Computed values

Crystal	Space group	Case	Functional	Result
Cu13Ni3	Amm2, No. 38	double counting: fixed, bands: pbesol, kelvin: 600	PBEsol+DMFT at 600 K with a fixed double counting, paramagnetic	gap in the paramagnetic DMFT spectral function 0.0 eV; m*/m_band (DMFT) 1.24; Sommerfeld constant per formula unit calculated within DMFT 18.1 mJ/(mol K²); DMFT long-time local moment along one axis in the paramagnetic state, maximum over sites 0.10 μ_B; maximum DMFT instantaneous local moment √⟨m_z²⟩ 0.95 μ_B
TiSe	Pnma, No. 62	-	r2SCAN+DMFT at 600 K with a fixed double counting, paramagnetic	gap in the paramagnetic DMFT spectral function 0.0 eV; m*/m_band (DMFT) 1.38; DMFT local moment μ_loc (instantaneous) 1.599 μ_B; long-lived local magnetic moment (DMFT) 0.22 μ_B